Calculated properties

Crystal	Space group	Functional	Result
In₅Ga₂AsSb₆	R3m	HSE03	volume of the conventional unit cell (hexagonal axes, Z = 3) 1367 Å³; volume per atom 32.54 Å³
VIrPt2	P4/mmm	r2SCAN meta-GGA	conventional cell volume (4 atoms) 57.68 Å³; volume per atom 14.42 Å³
LaMnSi₂	Cmcm	DFT (PBE)	cell volume (Z = 4) 296.8 Å³
RhZn₂Ga	P4/mmm	DFT (PBEsol)	unit cell volume 54.24 Å³; number of atoms in the cell 4
LiLaIn₆	P4/mmm	DFT (PBEsol)	unit-cell volume 193.3 Å³; number of formula units Z 1
PdTa₄S₈	P6₃/mmc	r2SCAN meta-GGA	unit cell volume 481.5 Å³; number of formula units Z 2; volume per atom 18.52 Å³
PdO₂	Pbcn	r2SCAN+rVV10	volume of the unit cell 258.2 Å³; number of atoms in the cell 24
InAl₂	I4/mmm	DFT (PBEsol)	volume of the conventional unit cell 116.1 Å³; number of atoms in the cell 6